Calculated properties

the calcium cadmium titanium oxide CaCdTi₂O₆ (R3) was studied in r2SCAN, where its net magnetic moment equals 0.00 μB/formula unit. ScMnFeCo3 (R3m) was studied in LDA (remark: another spin order may be lower), where its net moment equals 9.59 μB/formula unit. Within PBEsol, the manganese iron oxide Mn₃Fe₃O₈ (R3̄m) (remark: not the ground state) is found to have a magnetic moment per formula unit of 25.03 μB. SrPoO₃ (P2₁2₁2₁) was studied in r2SCAN, where its total magnetic moment equals 0.00 μB per formula unit. the Mg-Fe-Co compound MgFeCo₂ (R3̄m) was studied in r2SCAN, where its net magnetic moment per formula unit equals 5.97 μB. the chromium aluminum nitride Cr₄AlN₃ (P6₃/mmc) was studied in HSE06 (remark: another spin order may be lower), where its magnetic moment per formula unit equals 11.28 μB. KCu2ClF5 (Cc) was studied in r2SCAN, where its magnetic moment per formula unit equals 0.00 μB. PbFe₄As₁₀O₂₂ (P1̄) was studied in r²SCAN+U+rVV10, where its net moment per formula unit equals 0.00 μB. Within TM, TaVSSe₃ (P3m1) (remark: another spin order may be lower) is found to have a magnetic moment of 0.86 μB/formula unit. the Fe-Ni-Zn compound Fe₃Ni₁₂Zn (P4/mmm) was studied in r2SCAN, where its total spin moment equals 17.08 μB/formula unit. the Tl-Bi compound TlBi (Cmcm) was studied in r²SCAN+rVV10, where its magnetic moment equals 0.00 μB per formula unit. the tungsten molybdenum rhenium selenide WMo₂ReSe₈ (P6̄m2) was studied in PBE+D3(BJ), where its magnetic moment per formula unit equals 0.00 μB. the rhenium carbide Re₂C (P6₃/mmc) was studied in r2SCAN, where its total spin moment equals 0.00 μB/formula unit. Within r²SCANh, P2-NaCoO₂ is found to have a total spin moment of 0.00 μB per formula unit. Within LDA, the tantalum tin vanadium sulfide Ta₂SnVS₈ (Pmm2) (remark: doubtful; another spin order may be lower) is found to have a net magnetic moment of 1.08 μB/formula unit. Within r²SCAN+rVV10, LaScOSe₂ (C2/m) is found to have a total spin moment per formula unit of 0.00 μB. Within r2SCAN, the barium chromium molybdenum telluride BaCrMoTe₄ (Pmma) (remark: the magnetic order is undecided) is found to have a net magnetic moment of 6.00 μB/formula unit. Within r2SCAN, the lithium tantalum oxide LiTa₅O₁₃ (Pc) is found to have a magnetic moment of 0.00 μB/formula unit. Within r2SCAN, the sodium vanadium molybdenum oxide NaVMoO₆ (P2₁/m) is found to have a total magnetic moment of 0.00 μB/formula unit. D019 WCo3 (P63/mmc) was studied in HSE06 (remark: other calculations of this phase find no net moment), where its magnetic moment equals 2.55 μB per formula unit. Within r²SCAN+rVV10, Tl4OF2 (I-42d) is found to have a total magnetic moment of 0.00 μB per formula unit. Within r²SCAN+rVV10, the iron vanadium telluride FeVTe₂ (Pmna) is found to have a net magnetic moment of 0.00 μB per formula unit. Within r2SCAN, the vanadium titanium oxide V₄TiO₈ (C2/m) (remark: not the ground state) is found to have a total magnetic moment per formula unit of 8.00 μB. Within PBEsol, the Gd-Sc-Ga compound GdScGa (I4/mmm) (remark: another spin order may be lower) is found to have a total spin moment of 7.35 μB/formula unit.